1. La2ScAlO6 (space group P4/mmm): CHGNet 0.3.0 (machine-learned potential) unit cell volume 122.8 Å³, number of formula units Z 1, volume per atom 12.28 Å³